Simulation summary

| Compound | Symmetry | Functional | Remark | Magnetic moment [μB/formula unit] |
|---|---|---|---|---|
| Ni3GeS | Pnma | r2SCAN+rVV10 | the magnetic order is undecided | 0.35 |
| B4MoTa | P6/mmm, No. 191 | r2SCAN | - | 0.00 |
| In2N2ScZr3 | P3m1, No. 156 | r2SCAN | - | 0.00 |
| K2O7Te2 | Imma, No. 74 | r2SCAN | - | 0.00 |
| CdMn4S5 | R-3m, No. 166 | PW91 | another spin order may be lower | 17.52 |
| Br5FeKTl | C2/c, No. 15 | r2SCAN+U+rVV10 | - | 0.00 |
| Ga2Ge7 | R-3m, No. 166 | r2SCAN | - | 0.00 |
| HMnO2 | C2/m, No. 12 | r2SCAN | - | 0.00 |
| GeMnV6 | Pm-3, No. 200 | r2SCAN | - | 0.05 |
| AlGe6O16V | Pmmm, No. 47 | r2SCAN+rVV10 | - | 0.00 |
| GeO4V | Cmmm, No. 65 | r2SCAN+U | - | 0.00 |
| AuGaIn | R-3m, No. 166 | r2SCAN | - | 0.00 |
| Br6Fr2KPu | Fm-3m, No. 225 | r2SCAN+rVV10 | - | 5.0 |
| MnAl2Ge | Cmcm | optB86b-vdW | - | 0.38 |
| AgTe6Th2Y | C2/m, No. 12 | r2SCAN+D4 | - | 0.00 |
| Cr4C3N | P-6m2 | PBEsol | - | 0.00 |
| Br2Cs3I7Sb2 | C2, No. 5 | r2SCAN | - | 0.00 |
| berthierite (FeS4Sb2) | Pnma, No. 62 | vdW-DF3-opt2 | - | 0.00 |
| CuNaSe | F-43m, No. 216 | r2SCAN | - | 0.00 |
| Fe2PtPdNi2 | P2/m | PBE | another spin order may be lower | 7.7 |
| Ir2O6Ti | P21/c, No. 14 | r2SCAN | - | 0.00 |
| CNNa | R3m, No. 160 | r2SCAN | - | 0.00 |
| Cr2(SO4)3 | R-3 | SCAN | in its own antiferromagnetic order | 0.00 |
| CFeGe2MnSc2 | Cm, No. 8 | r2SCAN | - | 0.00 |
| HgLa2O4 | C2/m, No. 12 | HSE06 | - | 0.00 |
| GdO4Rb2Sc | P2/c, No. 13 | r2SCAN+rVV10 | - | 0.00 |
| CaMg4Pd | Cmcm, No. 63 | PBEsol | - | 0.00 |
| half-Heusler LiSbZn | - | r2SCAN | - | 0.00 |
| Cu2O5Zn3 | Imm2, No. 44 | PBEsol | another spin order may be lower | 1.17 |
| C2MoV | P63/mmc, No. 194 | r2SCAN | - | 0.00 |
| In3La2N5 | R-3m, No. 166 | r2SCAN | - | 0.00 |
| BaO4Sb2 | C2/m, No. 12 | r2SCAN | - | 0.00 |